Calculated properties

- orthorhombic Ca5CrN5 [Pbcm]: r2SCAN shifted to the HSE06 gap refractive index at long wavelengths 2.54, electronic permittivity 6.47, refractive index at 589 nm 1.98, birefringence at long wavelengths 0.061, birefringence at 589 nm 0.401, onset of direct absorption at 1 per μm 1.77 eV
- triclinic C18H24N2O10S2 [P-1]: r2SCAN+rVV10 shifted to the HSE06 gap refractive index at long wavelengths 1.75, electronic permittivity 3.05, refractive index at 589 nm 1.80, birefringence at long wavelengths 0.321, birefringence at 589 nm 0.397, Abbe number 19
- trigonal ZnS [P3m1]: r2SCAN shifted to the HSE06 gap refractive index at long wavelengths 2.28, electronic permittivity 5.21, refractive index at 589 nm 2.37, birefringence at long wavelengths 0.004, birefringence at 589 nm 0.005, Abbe number 20 [experiment: ZnS (cubic, F-43m): electronic permittivity = 5.1 (298 K); ZnS (phase not stated): refractive index = 2.37 (single value); ZnS (wurtzite, P63mc): size of the birefringence = 0.004 (single crystal, at 1400 nm)]
- monoclinic CeCuOTe [P2_1/m]: r2SCAN shifted to the HSE06 gap refractive index at long wavelengths 2.65, electronic permittivity 7.01, refractive index at 589 nm 2.87, birefringence at long wavelengths 0.083, birefringence at 589 nm 0.129, onset of direct absorption at 1 per μm 2.31 eV
- orthorhombic ordered Cs0.8Rb0.2I [Immm]: r2SCAN shifted to the HSE06 gap+SOC refractive index at long wavelengths 1.70, electronic permittivity 2.89, refractive index at 589 nm 1.74, birefringence at long wavelengths 0.001, birefringence at 589 nm 0.001, Abbe number 26
- SrTe3O8 [C2/c]: r2SCAN shifted to the HSE06 gap refractive index at long wavelengths 2.04, electronic permittivity 4.15, refractive index at 589 nm 2.10, birefringence at long wavelengths 0.137, birefringence at 589 nm 0.158, Abbe number 24
- monoclinic La3Si2O8Cl [C2/c]: r2SCAN shifted to the HSE06 gap refractive index at long wavelengths 1.81, electronic permittivity 3.28, refractive index at 589 nm 1.83, birefringence at long wavelengths 0.026, birefringence at 589 nm 0.027, Abbe number 58
- CsVF3 [Pm-3m]: r2SCAN+U shifted to the HSE06 gap refractive index at long wavelengths 1.60, electronic permittivity 2.56, refractive index at 589 nm 1.61, Abbe number 74, onset of direct absorption at 1 per μm 5.14 eV, computed onset above band gap 0.23 eV
- orthorhombic Be2AmSi2O7 [Pmn2_1]: r2SCAN shifted to the HSE06 gap refractive index at long wavelengths 1.77, electronic permittivity 3.12, refractive index at 589 nm 1.80, birefringence at long wavelengths 0.016, birefringence at 589 nm 0.019, onset of direct absorption at 1 per μm 4.11 eV
- C14H16N2S4 [C2/c]: r2SCAN+rVV10 shifted to the HSE06 gap refractive index at long wavelengths 1.85, electronic permittivity 3.43, refractive index at 589 nm 1.90, birefringence at long wavelengths 0.150, birefringence at 589 nm 0.170, Abbe number 26
- orthorhombic BiMg2MnO6 [Cmcm]: r2SCAN+U shifted to the HSE06 gap refractive index at long wavelengths 2.01, electronic permittivity 4.05, refractive index at 589 nm 2.08, birefringence at long wavelengths 0.064, birefringence at 589 nm 0.076, Abbe number 20
- BaBi(SeO3)2Cl [Cmc21]: r2SCAN shifted to the HSE06 gap+SOC refractive index at long wavelengths 2.02, electronic permittivity 4.09, refractive index at 589 nm 2.08, birefringence at long wavelengths 0.080, birefringence at 589 nm 0.085, Abbe number 25
- orthorhombic K2Pd3Te4 [Fmmm]: r2SCAN+rVV10 shifted to the HSE06 gap refractive index at long wavelengths 3.34, electronic permittivity 11.2, refractive index at 589 nm 4.03, birefringence at long wavelengths 0.601, birefringence at 589 nm 0.901, onset of direct absorption at 1 per μm 0.97 eV
- trigonal BaMgCdAs2 [P3m1]: r2SCAN+rVV10 shifted to the HSE06 gap refractive index at long wavelengths 3.05, electronic permittivity 9.30, refractive index at 589 nm 3.62, birefringence at long wavelengths 0.013, birefringence at 589 nm 0.043, onset of direct absorption at 1 per μm 1.40 eV
- orthorhombic La2YAgS5 [Cmc2_1]: r2SCAN shifted to the HSE06 gap refractive index at long wavelengths 2.69, electronic permittivity 7.25, refractive index at 589 nm 2.92, birefringence at long wavelengths 0.044, birefringence at 589 nm 0.046, onset of direct absorption at 1 per μm 1.65 eV
- tetragonal Tl4NpO5 [I4/m]: r2SCAN shifted to the HSE06 gap refractive index at long wavelengths 2.48, electronic permittivity 6.16, refractive index at 589 nm 2.65, birefringence at long wavelengths 0.027, birefringence at 589 nm 0.033, onset of direct absorption at 1 per μm 3.09 eV
- orthorhombic PbO [Imm2]: r2SCAN+rVV10 shifted to the HSE06 gap refractive index at long wavelengths 2.60, electronic permittivity 6.77, refractive index at 589 nm 2.92, birefringence at long wavelengths 0.156, birefringence at 589 nm 0.287, onset of direct absorption at 1 per μm 2.29 eV [experiment: PbO (phase not stated): refractive index = 2.51 (at 590 nm), size of the birefringence = 0.13]
- tetragonal BaAg4Te3 [P4/mmm]: r2SCAN+rVV10 shifted to the HSE06 gap refractive index at long wavelengths 3.22, electronic permittivity 10.4, refractive index at 589 nm 3.95, birefringence at long wavelengths 0.310, birefringence at 589 nm 1.375, onset of direct absorption at 1 per μm 1.11 eV
- trigonal LiBiCdF6 [P-31c]: r2SCAN shifted to the HSE06 gap refractive index at long wavelengths 1.63, electronic permittivity 2.66, refractive index at 589 nm 1.65, birefringence at long wavelengths 0.004, birefringence at 589 nm 0.003, Abbe number 42
- CdTeF6 [R-3]: r2SCAN shifted to the HSE06 gap refractive index at long wavelengths 1.67, electronic permittivity 2.79, refractive index at 589 nm 1.71, birefringence at long wavelengths 0.018, birefringence at 589 nm 0.019, Abbe number 25
- monoclinic Hf2CoRhBi2 [Pm]: r2SCAN shifted to the HSE06 gap refractive index at long wavelengths 4.20, electronic permittivity 17.6, refractive index at 589 nm 5.37, birefringence at long wavelengths 0.007, birefringence at 589 nm 0.076, onset of direct absorption at 1 per μm 1.15 eV
- AgScTe2 [R3m]: r2SCAN+rVV10 shifted to the HSE06 gap refractive index at long wavelengths 3.10, electronic permittivity 9.59, refractive index at 589 nm 4.17, birefringence at long wavelengths 0.046, birefringence at 589 nm 0.005, onset of direct absorption at 1 per μm 1.82 eV
- rhombohedral AgPS2 [R-3]: r2SCAN shifted to the HSE06 gap refractive index at long wavelengths 2.62, electronic permittivity 6.89, refractive index at 589 nm 2.83, birefringence at long wavelengths 0.347, birefringence at 589 nm 0.428, Abbe number 9.2
- triclinic Sr3B6O11(OH)2 [P-1]: r2SCAN shifted to the HSE06 gap refractive index at long wavelengths 1.63, electronic permittivity 2.66, refractive index at 589 nm 1.64, birefringence at long wavelengths 0.023, birefringence at 589 nm 0.024, Abbe number 82